Calculated properties

compound, symmetry, functional, result
C₄H₁₄N₂O₁₀Te₂V₂, "P-1, #2", r2SCAN+U+rVV10 and r2SCAN+U, Fröhlich α (electrons) 7.19; Fröhlich coupling constant α for holes 6.58; average LO phonon energy 56 meV
MgCd₄O₅, "I4/m, #87", r2SCAN, Fröhlich α (electrons) 1.07; Eb (electron polaron) 56 meV; m*_pol (electron) 0.22 m₀; Fröhlich coupling constant α for holes 2.98; polaronic binding energy of a hole 161 meV; average LO phonon energy 51 meV
Pb₃O₄, "Pbam, #55", r2SCAN, Fröhlich α (electrons) 1.83; Eb (electron polaron) 77 meV; m*_pol (electron) 0.85 m₀; Fröhlich coupling constant α for holes 1.76; polaronic binding energy of a hole 75 meV; m_pol (holes) 0.79 m₀
LiAlCl₄, "P2₁/c, #14", r2SCAN, Fröhlich α (electrons) 3.09; Eb (electron polaron) 113 meV; m*_pol (electron) 0.94 m₀; average LO phonon energy 35 meV
Ba3InS4Cl, I4/mcm, r2SCAN+rVV10 and r2SCAN, Fröhlich α (electrons) 2.66; Eb (electron polaron) 67 meV; m*_pol (electron) 0.86 m₀; Fröhlich coupling constant α for holes 3.29; polaronic binding energy of a hole 84 meV; m_pol (holes) 1.8 m₀
HfSn(BO₃)₂, "R-3, #148", r2SCAN, Fröhlich α (electrons) 4.36; Eb (electron polaron) 230 meV; Fröhlich coupling constant α for holes 4.97; polaronic binding energy of a hole 265 meV; m_pol (holes) 6.0 m₀; average LO phonon energy 49 meV
CaHfF₆, "Fm-3m, #225", r2SCAN, Fröhlich α (electrons) 4.70; Eb (electron polaron) 254 meV; m*_pol (electron) 2.3 m₀; Fröhlich coupling constant α for holes 15.0; average LO phonon energy 50 meV
Ba₃LaInS₆, "R-3c, #167", r2SCAN+rVV10 and r2SCAN, Fröhlich α (electrons) 1.65; Eb (electron polaron) 56 meV; m*_pol (electron) 0.64 m₀; average LO phonon energy 33 meV
Rb₂KInF₆, "P2₁/c, #14", r2SCAN, Fröhlich α (electrons) 5.74; average LO phonon energy 30 meV
Li10PbSi2O10, C2/m, r2SCAN, Fröhlich α (electrons) 5.34; Eb (electron polaron) 353 meV; average LO phonon energy 59 meV